Simulation summary

When O₈P₂PbZr (I-4m2, tetragonal) is calculated with DFT-r2SCAN, the formation energy per atom is -2.52 eV per atom.